Calculated properties

r²SCAN gives CaAlTeO6 in P-31c an average QTAIM atomic volume of Ca of 12.0 Å³, an average QTAIM atomic volume of Al of 3.2 Å³, an average QTAIM atomic volume of Te of 8.5 Å³ and an average QTAIM atomic volume of O of 14.5 Å³.
r2SCAN+DMFT at 600 K with a fixed double counting, paramagnetic, with an assumed rate for phonons predicts that TbFeSi in P4/nmm (remark: with mostly assumed scattering) has a ρ_DMFT(600 K) of 91 μΩ cm and a DMFT thermopower in the paramagnetic state at 600 K of -27 uV/K.
r²SCAN gives the (100) surface of KNa2GaO3 in Pnma a surface energy per unit area of 0.78 J/m².
r²SCAN gives ZrW2O8 in P213 a maximum effective transverse piezoelectric coefficient e31,f of 0.25 C/m2 and a maximum energy harvesting figure of merit of 0.6 GPa.
r2SCAN with HSE06 band edges predicts that the O self-interstitial in triclinic Mo4Na3K5O16 in P1, #1 has a donor level (0/+1) above Ev of 1.28 eV, a donor level (0/+1) below Ec of 4.60 eV, an acceptor level (-1/0) above Ev of 3.45 eV, an acceptor level (-1/0) below Ec of 2.43 eV, a double acceptor level (-2/-1) above Ev of 3.85 eV and a double acceptor level (-2/-1) below Ec of 2.02 eV.
PBEsol predicts that tetragonal AgPt6Fe in P4/mmm, #123 has a volumetric mass density of 18.73 g/cm³, a mean nearest-neighbour distance of 2.712 Å, a length of lattice vector a of 3.900 Å, a length of lattice vector c of 7.774 Å and an average distance from the Ag site to its 12 nearest neighbors of 2.793 Å.
HSE06 predicts that a defect pair of Si-site Be and Si-site vanadium in 4H-silicon carbide has an Eb (energy cost of separating the pair) for p-type limit, EF = Ev of 0.38 eV, an Eb (energy cost of separating the pair) for EF = Ev + Eg/2 of 0.80 eV, an Eb (energy cost of separating the pair) for n-type limit, EF = Ec of -0.80 eV and an Eb (energy cost of separating the pair) for neutral pair from neutral constituents of 1.46 eV.
r2SCAN+rVV10 gives tetragonal GaNiTe2 in I-42d, #122 a bulk/shear modulus ratio of 3.21, a longitudinal acoustic velocity of 3.63 km s⁻¹, a vt of 1.70 km s⁻¹, an average sound speed v_avg of 1.92 km s⁻¹, a Debye temperature of 194 K and a minimum lattice thermal conductivity κ_min of 0.45 W/m-K.
SevenNet-l3i5 (machine-learned potential) predicts that rhombohedral CrY2N in R-3m, #166 (+3% biaxial strain in the (0001) plane) (remark: without LO-TO splitting) has a highest Γ-point phonon frequency of 254 1/cm.
HSE06 + SOC predicts that CB electrons in hexagonal Ta2Ba4O9 in P63/m, #176 has a maximum PF/τ at room temperature of 15 ×10¹⁰ W/(m K² s), a maximum PF/τ at 600 K of 27 ×10¹⁰ W/(m K² s) and a maximum PF/τ at 900 K of 33 ×10¹⁰ W/(m K² s).
r²SCAN predicts that tetragonal Ni4MnCa2As3 in P-4m2, #115 has an average QTAIM atomic volume of Ca of 12.8 Å³, an average QTAIM atomic volume of Mn of 13.6 Å³, an average QTAIM atomic volume of Ni of 14.5 Å³ and an average QTAIM atomic volume of As of 20.7 Å³.
r²SCAN gives a neutral Ti vacancy defect (15-fold site) in orthorhombic Al3Ti4 in Cmmm, #65 (28-atom cell, Al-rich) a formation energy E_f of 3.06 eV.
r2SCAN + SOC gives orthorhombic Pt3Rh3Co2 in Pmmm, #47 a magnetization due to electron spin of 0.70 T.
r2SCAN + SOC predicts that orthorhombic GaRb3P2 in Ibam, #72 has a hole-band spin splitting of 0.00 meV, a coefficient α of the SOC-induced valence-band spin splitting of 0.00 eV Å, a spin-orbit-induced spin splitting in the conduction band of 0.00 meV and a spin-splitting strength α in the conduction band of 0.00 eV Å.
HSE06 + SOC gives free holes in monoclinic titanium trisulfide in P21/m, #11 a maximum power factor per unit relaxation time (PF/τ) for Seebeck magnitudes ≥ 100 μV/K at room temperature of 7.5 ×10¹⁰ W/(m K² s) and a maximum power factor per unit relaxation time (PF/τ) for Seebeck magnitudes ≥ 100 μV/K at 600 K of 17 ×10¹⁰ W/(m K² s).
PBEsol predicts that tetragonal Zn4PbTe5 in I-4m2, #119 has a volume per atom of 30.9 Å^3/atom.
HSE06 predicts that a Ge vacancy defect in clinopyroxene magnesium metagermanate in C2/c, #15 has a double donor level (+1/+2) above Ev of 0.95 eV, a double donor level (+1/+2) below Ec of 3.64 eV, a donor level (0/+1) above Ev of 1.23 eV, a donor level (0/+1) below Ec of 3.36 eV, an acceptor level (-1/0) above Ev of 2.49 eV and an acceptor level (-1/0) below Ec of 2.10 eV.
r²SCAN gives Zr3Se in Pnma an average Bader charge of Zr of 0.56 e and an average Bader charge of Se of -1.68 e.
HSE06 predicts that rhombohedral Ti3Y4GeO14 in R-3m, #166 has a calculated Eg^dir of 4.70 eV and a calculated E_gap with SO coupling of 4.49 eV.
r2SCAN+rVV10 gives tetragonal BiPdCo2 in P4/nmm, #129 a volumetric mass density of 10.25 g/cm³, an energy relative to the most stable decomposition products of 322 meV atom⁻¹, a cohesive energy of 4.07 eV atom⁻¹ and a Fermi-level density of states of 0.66 per eV per atom.
r²SCAN predicts that LaAuGe in P-6m2 has an optical reflectivity R at 450 nm of 40 %, an optical reflectivity R at 550 nm of 42 %, an optical reflectivity R at 633 nm of 38 % and an optical reflectivity R at 650 nm of 38 %.
r²SCAN gives orthorhombic RhNbB3 in Cmcm, #63 a volume per atom of 9.4 Å^3/atom.
r2SCAN+rVV10 predicts that C22H18Cl2N2Pd in P-1 has a NN H–C separation of 1.08 Å, a NN N–C separation of 1.34 Å, a distance between nearest carbon atoms of 1.38 Å, a NN N–Pd separation of 2.02 Å and a NN Pd–Cl separation of 2.32 Å.
HSE06 predicts that orthorhombic La2RbBr7 in Cmmm, #65 has a calculated Eg^dir of 4.50 eV, a calculated E_gap with SO coupling of 4.17 eV and a calculated lowest direct bandgap including spin-orbit interaction of 4.44 eV.
r2SCAN+rVV10 gives trigonal In2Bi2Se5 in P-3m1, #164 a G-modulus of 19 GPa and a modulus of elasticity in tension of 50 GPa.
HSE06 predicts that trigonal FeSrKF6 in P312, #149 has a max. abs. magnetic moment per Fe atom (within atomic spheres) of 4.14 μB.
r2SCAN+rVV10 gives Ba2InPaS6 in P21/c a NN In–S separation of 2.60 Å, a NN Pa–S separation of 2.61 Å and a NN Ba–S separation of 3.16 Å.
PBEsol predicts that chalcopyrite BeSiAs2 in I-42d (remark: doubtful) has an average electronic part of the relative permittivity of 10.93 and a n∞ (orientational average) of 3.306.
r2SCAN+rVV10 predicts that monoclinic Np2LiRb3Se6 in C2/m, #12 has an energy separation to the next valence band of the same spin of 0.04 eV.
r²SCAN gives orthorhombic Ag2Br2F in Pnma, #62 an optical reflectivity R at 450 nm of 5 %, an optical reflectivity R at 550 nm of 21 %, an optical reflectivity R at 633 nm of 29 % and an optical reflectivity R at 650 nm of 29 %.
r2SCAN+U predicts that tetragonal CH3CeO7S in P43, #78 has an electric field gradient Vzz at C of 4.44 ×10²¹ V/m², an EFG asymmetry parameter η at the C site of 0.55, an electric field gradient Vzz at S of 0.78 ×10²¹ V/m², an EFG asymmetry parameter η at the S site of 0.72, an abs(CQ) for S of 1.30 MHz and a maximum sulfur nuclear quadrupole resonance (NQR) frequency of 0.705 MHz.
r²SCAN gives tetragonal Th3Ge2 in P4/mbm, #127 an optical reflectivity R at 450 nm of 53 %, an optical reflectivity R at 550 nm of 60 %, an optical reflectivity R at 633 nm of 61 % and an optical reflectivity R at 650 nm of 61 %.